Calculated properties

Q: What does r2SCAN give for monoclinic B2SeS2 (P21/m)?
A: The unit cell volume is 466.2 Å³ and the number of atoms in the cell is 20.

Q: What does MACE-MPA-0 (machine-learned potential) give for orthorhombic CoNi2B (Cmcm)?
A: The unit cell volume (16 atoms) is 149.4 Å³.

Q: What does rVV10 give for rhombohedral ordered Zr0.25Ti0.75Te2 (R-3m)?
A: The unit cell volume (hexagonal axes, 36 atoms) is 1070 Å³.

Q: What does r2SCAN+rVV10 give for CdI2-type germanium(II) iodide (P-3m1)?
A: The unit cell volume is 106.5 Å³ and the number of formula units Z is 1.

Q: What does PBE give for HfZrTaO6 (P3m1)?
A: The unit cell volume is 97.74 Å³ and the number of formula units Z is 1.

Q: What does r2SCAN give for orthorhombic BaCdOTe (Cmc21)?
A: The unit cell volume is 465.4 Å³ and the number of atoms in the cell is 16.

Task: estimate the r2SCAN result for orthorhombic TiRu7O16 (Immm).
Answer: unit cell volume (48 atoms) 505.4 Å³

Task: estimate the PBEsol result for Ta3SnPb2Se6 (P-62m).
Answer: unit cell volume 282.4 Å³ and number of formula units Z 1

Task: estimate the r2SCAN+D3(BJ)-ATM result for monoclinic Na2ScPS4 (P2/m).
Answer: unit cell volume 152.6 Å³, number of formula units Z 1 and volume per atom 19.08 Å³

Q: What does HSE06 give for Ti4NiGaC2 (P-6m2)?
A: The unit cell volume is 102.0 Å³, the number of atoms in the cell is 8 and the volume per atom is 12.75 Å³.

Task: estimate the GFN1-xTB (tight binding) result for orthorhombic NbW2MoSe8 (Imm2).
Answer: unit cell volume (Z = 2) 447.8 Å³ and volume per atom 18.66 Å³

Task: estimate the HSE12+SOC result for tetragonal Hf2Nb2Zn (I4/mmm).
Answer: unit cell volume 189.5 Å³ and number of formula units Z 2

Task: estimate the PBEsol result for monoclinic oxovanadium(V) phosphate (VPO5) (C2/c).
Answer: unit cell volume 318.0 Å³ and number of formula units Z 4

Task: estimate the r2SCAN result for Pr5Pt3 (P63/mcm).
Answer: unit cell volume (16 atoms) 431.7 Å³ and volume per atom 26.98 Å³

Q: What does PBEsol give for trigonal SrCd2O3 (P-3m1)?
A: The unit cell volume (Z = 1) is 84.48 Å³.

Task: estimate the r2SCAN result for hexagonal WTeSe (P63mc).
Answer: unit cell volume (Z = 2) 144.5 Å³